Ag2CuF5 (Pbam, orthorhombic) by r2SCAN -> magnetic moment on the silver atom 0.21 μB, magnetic moment on the copper atom 0.97 μB
La12Cu5Al (Immm, orthorhombic) by r2SCAN -> E_f -0.11 eV atom⁻¹
CaLaSn2 (Amm2, orthorhombic) by PBEsol+SOC -> square root of the mean-square Fermi velocity 0.31 ×10⁶ m/s, logarithmic average phonon frequency ω_log 12 meV, α²F(ω)/ω-weighted RMS phonon energy 14 meV, λ⟨ω²⟩ 69 meV², phonon energy at which the cumulative electron-phonon coupling λ(ω) reaches half its total 12 meV, maximum phonon energy 22 meV
PdTeCl2 (P-1, triclinic) by r2SCAN+rVV10 -> average partial charge on palladium by Bader partitioning 0.16 e, average partial charge on tellurium by Bader partitioning 0.79 e, average partial charge on chlorine by Bader partitioning -0.47 e
KSbS3 (P21, monoclinic) by r2SCAN+SOC -> VB spin splitting 0.00 meV, spin-splitting parameter α of the valence band 0.14 eV Å, conduction band spin-splitting energy 75 meV, coefficient α of the linear-in-k spin splitting in the conduction band 0.76 eV Å
GdV6Sn6 (P6/mmm, hexagonal) by r2SCAN -> elastic shear modulus 77.3 GPa, Young modulus 180 GPa, Poisson's coefficient ν 0.16, density 7.83 g/cm3, bulk modulus B 88.1 GPa, universal anisotropy index A^U 0.08
Li2NiSi3 (P63/mmc) by r2SCAN -> unscreened free-carrier plasma energy ħω_p 3.22 eV, minimum unscreened plasma energy over polarizations 2.92 eV, lowest-energy plasmon 17.56 eV, solar-weighted absorptance of an optically thick sample 42 %, daylight transmission at 10 nm thickness 16 %, bandwidth of hyperbolic dispersion 0.00 eV
NiTeSe5 (Immm, orthorhombic) by r2SCAN+rVV10 -> density 6.23 g/cm3, decomposition energy (negative if stable) 174 meV per atom, cohesion energy 2.97 eV atom⁻¹, density of states at the Fermi level 0.37 per eV per atom
NiIrSbO6 (P42nm) by r2SCAN+U -> m*_DOS (electrons) 5.2 m_e, conduction-band effective DOS at 300 K 3e+20 cm⁻³, energy distance to the next-lowest conduction band with the same spin orientation 0.13 eV, effective mass of a hole (m*h) 6.7 m_e, effective hole mass for density of states calculations 7.2 m_e, hole effective density of states (Nv) at 300 K 4.9e+20 cm⁻³
MgZn3Hg2S6 (P1) by HSE06 -> Debye temperature (elastic) 265.4 K
Ca2Pt4Al3Si (P-4m2) by r2SCAN -> Im ε_inter at ħω = 0.5 eV 91, Im ε_inter at ħω = 0.75 eV 52, Im ε_inter at ħω = 1 eV 53, Im ε_inter at ħω = 1.25 eV 45, Im ε_inter at ħω = 1.5 eV 30, Im ε_inter at ħω = 2 eV 13
YAgHfS4 (Imma, orthorhombic) by PET-OMat-S (machine-learned potential) -> incompressibility 63 GPa
HfTeO5 (C2/c, monoclinic) by HSE06 -> ε_inf 3.90, index of refraction 1.98, linear birefringence 0.124, reflectance R (hν < Eg) 0.107, αe 10.3 Å³ per formula unit
Re3B (Cmcm) by optB86b-vdW -> E_f -0.20 eV atom⁻¹
Ir3Ga (I4/mmm, tetragonal) by HSE06 -> calculated E_gap 0.00 eV
ZrTi2N3 (P-3m1), C substituting for N (site 4 of 4), 1 in 24 by r2SCAN -> substitutional energy 1.73 eV
RaAc2ZnS5 (I4/mcm, tetragonal) by r2SCAN+rVV10 -> E_above_hull 0.0 meV per atom, cohesion energy 5.14 eV atom⁻¹, density 6.44 g/cm3, energy of formation including the spin-orbit interaction -2.202 eV atom⁻¹
Fr2LiTlCl6 (Fm-3m) by r2SCAN+rVV10 shifted to the HSE06 gap -> photon energy hν at the 10 per micron onset of direct absorption 3.77 eV, direct contribution to the absorption coefficient at 589 nm 0.00 per μm, ideal solar cell efficiency for a 0.5 μm thick absorber with direct absorption only 3.8 %
ZnInSn (F-43m, cubic), substitutional lithium impurity at the zinc site (Li_Zn), substituted fraction x = 1/8 by r2SCAN+SOC -> near-Fermi-level density of states (DOS, window half-width ≈ 0.4 eV) 0.382 states/eV per atom
PbSmCuSe3 (Cmcm) by r2SCAN+rVV10 -> electron effective mass m* 0.57 m_e
BaV2F12 (C2, monoclinic) by HSE06 -> ε_inf 2.40, index of refraction 1.55, linear birefringence 0.004, reflectance R (hν < Eg) 0.047, αe 16.0 Å³ per formula unit
BeSc4SiS3 (P3m1, trigonal) by r2SCAN -> magnetization M 0.00 μ_B/atom
Sr8Rh2P (C2/m, monoclinic) by r2SCAN -> E_above_hull 88 meV per atom, cohesion energy 2.94 eV atom⁻¹, density 3.55 g/cm3
(211) In2GeSe surface (I-42d, tetragonal) by r2SCAN -> surface energy per unit area 0.54 J/m²